Simulation summary

ZrSnS$_{4}$ (space group C2/m, No. 12)
functional: r2SCAN
r2SCAN gap without the coupling: 0.35 eV

Na2Zn3(SeO3)4·2H2O (space group C2/c)
functional: r2SCAN
r2SCAN gap without the coupling: 4.46 eV

indium sulfide bromide (space group P2$_{1}$/c, No. 14)
functional: r2SCAN
r2SCAN gap without the coupling: 2.71 eV

SrSnBr$_{4}$ (space group P2/m, No. 10)
functional: r2SCAN
r2SCAN gap without the coupling: 2.86 eV

TlCo$_{3}$O$_{6}$ (space group C2/m, No. 12)
functional: r2SCAN
r2SCAN gap without the coupling: 0.59 eV

LaAgSn$_{2}$Se$_{4}$ (space group P2/m, No. 10)
functional: r2SCAN
r2SCAN gap without the coupling: 0.84 eV

K$_{3}$Na$_{2}$InBr$_{6}$ (space group C2/m, No. 12)
functional: r2SCAN
r2SCAN gap without the coupling: 3.36 eV

Bi$_{6}$O$_{8}$S (space group R$\bar{3}$, No. 148)
functional: r2SCAN
r2SCAN gap without the coupling: 2.39 eV

Ba3HfZr2O9 (space group P-3m1)
functional: r2SCAN
r2SCAN gap without the coupling: 3.86 eV

Na$_{6}$Po$_{2}$O (space group P$\bar{3}$m1, No. 164)
functional: r2SCAN
r2SCAN gap without the coupling: 1.28 eV

HgCl$_{2}$·H$_{2}$O (space group Cmc2$_{1}$, No. 36)
functional: r2SCAN
r2SCAN gap without the coupling: 2.30 eV

Y$_{2}$Zr$_{2}$O$_{5}$Se$_{2}$ (space group I4/mmm, No. 139)
functional: r2SCAN
r2SCAN gap without the coupling: 2.09 eV

C3H3IO2 (space group Cmce)
functional: r2SCAN
r2SCAN gap without the coupling: 2.85 eV

ZnGaON (space group Pmc21)
functional: r2SCAN
r2SCAN gap without the coupling: 0.80 eV

Cs$_{3}$NaMo$_{2}$O$_{8}$ (space group P$\bar{3}$m1, No. 164)
functional: r2SCAN
r2SCAN gap without the coupling: 4.99 eV